DFT results

Formula & Symmetry & System & Method & Remark & Barrier to splitting adsorbed O2 in RPBE [eV] & Transition-state energy for splitting O2 in RPBE [eV] & Energy of O2's fragments side by side in RPBE [eV] \\
\hline
Pd6Au2Al & C2/m & (310) surface & RPBE & on (310), next to Al and Pd & 0.082 & -0.57 & -2.67 \\